DFT results

Q: What does r²SCAN+rVV10 with HSE06 band edges give for interstitial Te in Zn3BeTe4 (I-42m) (remark: further charges may be stable)?
A: The emission width at 300 K (hole capture at charge -2) is 0.50 eV.

Q: What does r²SCAN with HSE06 band edges give for a Eu_Ba center in BaAl4S7 (Pmn21, orthorhombic) (remark: further charges may be stable)?
A: The unpaired electrons (charge +1) is 6 and the unpaired electrons (charge 0) is 7.

Task: estimate the r²SCAN+rVV10 result for Cmcm ZrSi2(021) on I41/amd MoB(001).
Answer: work of separation 3.14 J/m², shortest distance across 1.89 Å and contact potential 0.272 eV

Q: What does r²SCAN+rVV10 give for the Ti (10-11)/α-In2Se3 monolayer (octahedral In down) junction (remark: the sheet didn't stay whole)?
A: The unrelaxed work of separation is 6.038 J/m², the spacing is 1.179 Å, the work function of the contact is 3.996 eV and the change of vacuum level on adding the sheet is 0.320 eV.

Q: What does r²SCAN+U give for Ag2MnFe2(PO4)3 (C2/c)?
A: The electron density of states mass is 13 m_e, the effective density of conduction states at 300 K is 1.1e+21 per cm³, the distance to the next conduction band of its spin is 0.00 eV, the hole mass is 9.9 m_e, the hole density of states mass is 8.3 m_e and the effective density of valence states at 300 K is 6e+20 per cm³.

Task: estimate the r²SCAN result for PdAg3Zn6 (P21/m, monoclinic).
Answer: electrons per atom (filled shells, Pd 4d) 9.6, band centre from the Fermi level (filled shells, Pd 4d) -3.45 eV, electrons per atom (filled shells, Ag 4d) 9.9, band centre from the Fermi level (filled shells, Ag 4d) -5.45 eV, electrons per atom (filled shells, Zn 3d) 10 and band centre from the Fermi level (filled shells, Zn 3d) -7.80 eV

Task: estimate the r²SCAN result for HfTa3Nb (Cmcm).
Answer: elastic constant (C44) 48.7 GPa, elastic constant (C55) 42.9 GPa and elastic constant (C66) 48.4 GPa

Q: What does GLLB-SC give for CsO2Cl (Cmcm, orthorhombic) (remark: doubtful: the differences between the cells may be largely numerical noise or rounding)?
A: The mean electron mass is 1.10 m_e.

Task: estimate the HSE06 result for Al5SiS4 (I4/m, tetragonal) (remark: doubtful: this method may have relaxed the cell to another structure than the given one).
Answer: volume 18 Å³/atom

Task: estimate the r²SCAN shifted to the HSE06 gap result for Na2MnGeS4 (I-4).
Answer: refractive index at long wavelengths 2.06, electronic permittivity 4.24, refractive index at 589 nm 2.14, birefringence at long wavelengths 0.049, birefringence at 589 nm 0.047 and Abbe number 17

Task: estimate the r²SCAN result for Na2Li2IrO4 (C2/m, monoclinic).
Answer: net moment 0.1 μB/atom

Q: What does r²SCAN+U give for CuZnPu2O8 (Cmmm, orthorhombic)?
A: The nearest neighbours (Cu–O) is 1.87 Å, the nearest neighbours (Pu–O) is 1.87 Å and the nearest neighbours (Zn–O) is 1.89 Å.

Q: What does r²SCAN+U give for ScVF7 (Cmcm)?
A: The gap slope with pressure is -14.3 meV/GPa, the calculated gap slope with log volume is 1.24 eV, the calculated least direct gap slope with log volume is 1.24 eV, the log moment slope with log volume is 0.19 and the hydrostatic bulk modulus is 86.4 GPa.

Task: estimate the vdW-DF3-opt2 result for a (0001) thin film of V2Ru (~13 Å slab cut parallel to {111} of the cubic parent structure, with Ta occupying the outermost V sites).
Answer: work function 3.8 eV

Q: What does PBEsol give for ordered Ti0.5Hf0.5Cr2 (F-43m, cubic)?
A: The density of states within about 0.2 eV of the Fermi level is 0.566 states/eV per atom, the shear modulus (Hill average) is 73.28 GPa, the Young's modulus (Hill average) is 196.9 GPa, the elastic constant C11 is 300.6 GPa, the elastic constant C12 is 164.3 GPa and the elastic constant C44 is 76.93 GPa.

Task: estimate the SevenNet-0 (machine-learned potential) result for ScTiFe4 (F-43m).
Answer: longitudinal speed of sound in a polycrystal 5.728 km/s, transverse speed of sound in a polycrystal 2.701 km/s and elastic Debye temperature 380.3 K

Q: What does HSE06 give for ordered ZnSe0.25S0.75 (R3m, rhombohedral)?
A: The lattice thermal conductivity along a at 300 K by the Boltzmann equation in HSE06 is 18.85 W/(m K), the lattice thermal conductivity along b at 300 K by the Boltzmann equation in HSE06 is 18.85 W/(m K), the lattice thermal conductivity along c at 300 K by the Boltzmann equation in HSE06 is 16.68 W/(m K), the free path beyond which half of the heat is carried at 300 K by the Boltzmann equation in HSE06 is 242.8 nm, the mean lattice thermal conductivity with one isotope of each element at 300 K by the Boltzmann equation in HSE06 is 18.99 W/(m K) and the share of the heat-carrying phonons' scattering that is by four-phonon collisions in HSE06 at 300 K is 14.5 %.

Q: What does PBEsol give for Ag4RhCu (I422, tetragonal)?
A: The lowest optical phonon at the zone centre (negative if imaginary) is 46.81 cm⁻¹.

Task: estimate the HSE06 result for Mn5W(PO4)6 (P1, triclinic).
Answer: sizes of the largest moments within atomic spheres (Mn) 4.30 μB

Q: What does r²SCAN give for TlPbCuAs2S5 (P-1)?
A: The band centre from the valence band top (filled shells, S 3p) is -2.88 eV.

Task: estimate the r²SCAN result for Ca4Rh7P6 (Im-3m, cubic).
Answer: states at the Fermi level 0.42 per eV per atom

Task: estimate the r²SCAN result for CrNiPt2 (I4/mmm, tetragonal).
Answer: interband ε2 (0.5 eV) 108, interband ε2 (0.75 eV) 64, interband ε2 (1 eV) 47, interband ε2 (1.25 eV) 32, interband ε2 (1.5 eV) 25 and interband ε2 (2 eV) 20

Q: What does r²SCAN give for LaAu3 (P63/mmc)?
A: The shear modulus is 23.8 GPa, the Young's modulus is 65.3 GPa, the Poisson ratio is 0.37, the density is 13.3 g/cm³, the hydrostatic bulk modulus is 77.0 GPa and the universal anisotropy index is 1.1.

Q: What does r²SCAN give for Pu4Cl5F4 (I4/m, tetragonal)?
A: The calculated band gap with spin-orbit coupling is 0.00 eV.

Task: estimate the phonons at Γ and the response to a field (r²SCAN) result for Na2AuSb (Cmcm, orthorhombic) (temperature: 600, bands: hse06, carriers: holes, doping: 19).
Answer: static permittivity, as AMSET was given it 20.7 and polar phonon's effective energy 17 meV

Q: What does r²SCAN give for NaZnVO4 (I-4, tetragonal)?
A: The electrons per atom (filled shells, Zn 3d) is 9.9, the band centre from the valence band top (filled shells, Zn 3d) is -3.99 eV, the electrons per atom (filled shells, V 3d) is 3.0, the band centre from the valence band top (filled shells, V 3d) is -2.89 eV, the electrons per atom (filled shells, O 2p) is 5.0 and the band centre from the valence band top (filled shells, O 2p) is -1.95 eV.

Task: estimate the HSE06 result for a random solid solution of BaMoxW1−xO4 (x = 0.65) (I41/a, tetragonal).
Answer: gaps to the conduction edge at other points (zone-boundary point k = (0, 0, 1)) 5.74 eV, gaps to the conduction edge at other points (near k = (0.38, 0.36, 1)) 5.79 eV and gaps to the conduction edge at other points (near k = (0.3, 0.06, 1)) 5.87 eV

Task: estimate the r²SCAN result for Ag3Zn2In (Pmmn, orthorhombic).
Answer: plasma frequency 7.48 eV, rms Fermi velocity 12.3 ×10⁵ m/s, resistivity times mean free path 11.4 ×10⁻¹⁶ Ω m², lowest plasma frequency 6.95 eV, highest plasma frequency 8.26 eV and resistivity times mean free path along best axis 9.65 ×10⁻¹⁶ Ω m²

Q: What does r²SCAN give for MgPd3P (P21/c)?
A: The states at the Fermi level per eV per atom of its element (Pd 4d) is 0.33 and the states at the Fermi level per eV per atom of its element (P 3p) is 0.66.

Task: estimate the r²SCAN+rVV10 result for SrLaCuTe2Se (Cmcm).
Answer: band centre from the valence band top (filled shells, Te 5s) -10.51 eV, electrons per atom (filled shells, Te 5p) 4.9, band centre from the valence band top (filled shells, Te 5p) -2.09 eV, electrons per atom (filled shells, Se 4p) 4.9 and band centre from the valence band top (filled shells, Se 4p) -2.94 eV

Task: estimate the MS1 result for MgRuGa (110) (I4mm, tetragonal) (slab thickness = 11.2 Å).
Answer: density of states within about 0.2 eV of the Fermi level 0.541 states/eV per atom

Task: estimate the r²SCAN result for zhangpeishanite (BaFCl).
Answer: lattice constant a 4.405 Å, lattice constant c 7.239 Å, density 4.534 g/cm³, mean distance to the nearest neighbour 2.843 Å, shortest distance from Cl to its first shell of neighbours 3.226 Å and longest distance from Cl to its first shell of neighbours 3.360 Å
When it is measured, a = 4.394 Å (PbFCl type) and the density is 4.51 g/cm³ (tetragonal, 291 K).